Simulation summary

tetragonal Ti₂RhAu (#139) by r2SCAN -> MFA critical temperature T_c 292 K, Weiss temperature 235 K, total magnon bandwidth W_mag 583 meV
SrAg2InF8 (P-1) by r2SCAN -> MFA critical temperature T_c 189 K, Weiss temperature 189 K, total magnon bandwidth W_mag 390 meV
Sc6FeGa2 (P-62m) by r2SCAN -> MFA critical temperature T_c 711 K, Weiss temperature 711 K, total magnon bandwidth W_mag 269 meV
orthorhombic Ca₂FeN₂ (#62) by r2SCAN -> MFA critical temperature T_c 1240 K, Weiss temperature -1230 K, total magnon bandwidth W_mag 195 meV